DFT results

A7 Sb was studied in DFT-PBEsol, where its unit cell volume (hexagonal axes, 6 atoms) equals 179.2 Å³ and its volume per atom equals 29.87 Å³.
Within optPBE-vdW, Ta3Ge5As (space group C2) is found to have a unit cell volume (Z = 2) of 301.3 Å³.
Within PET-OMat-S (machine-learned potential), KFe2As2 (space group No. 139) is found to have a unit cell volume (Z = 2) of 199.6 Å³.
Within DFT-PBEsol, tetragonal PbTiO3 (space group P4mm) (remark: doubtful) is found to have a unit cell volume of 62.91 Å³, a number of formula units Z of 1 and a volume per atom of 12.58 Å³.
Within rev-vdW-DF2, TiMo2S8 (space group No. 164) is found to have a unit cell volume (Z = 1) of 258.5 Å³.
inverse spinel Zn2SnO4 (space group No. 74) was studied in DFT-r2SCAN, where its unit cell volume equals 325.1 Å³, its number of formula units Z equals 4 and its volume per atom equals 11.61 Å³.
Within DFT-r2SCAN, Sc2HfN (space group R-3m) is found to have a unit cell volume (hexagonal axes, Z = 3) of 209.8 Å³.
Within DFT-r2SCAN, NaLaMgH6 (space group No. 143) is found to have a unit cell volume of 99.72 Å³, a number of atoms in the cell of 9 and a volume per atom of 11.08 Å³.
Within DFT-r2SCAN, V4O9 (space group No. 12) is found to have a unit cell volume of 593.8 Å³ and a number of formula units Z of 4.
Within r2SCAN+rVV10, Mo5P3 (space group No. 38) is found to have a unit cell volume (Z = 2) of 237.0 Å³.
Within DFT-HSE06, LiLuAg2P2 (space group No. 164) is found to have a unit cell volume (6 atoms) of 103.3 Å³.
Within DFT (LDA), YRu2P2 (space group I4/mmm) is found to have a unit cell volume (10 atoms) of 149.5 Å³.
Within DFT-r2SCAN, YFeIrGe2 (space group I-4m2) is found to have a unit cell volume (10 atoms) of 171.3 Å³.
Within GFN1-xTB (tight binding), PtWS4 (space group No. 166) (remark: doubtful: it relaxed to a cell whose proportions differ from the given one's by over 8%) is found to have a unit cell volume (hexagonal axes) of 315.8 Å³ and a number of formula units Z of 3.
Within DFT-r2SCAN, Ta2RhZn (space group No. 123) is found to have a unit cell volume of 253.1 Å³, a number of formula units Z of 4 and a volume per atom of 15.82 Å³.
Within vdW-DF2, ScAuAg2 (space group No. 99) is found to have a unit cell volume of 83.55 Å³ and a number of atoms in the cell of 4.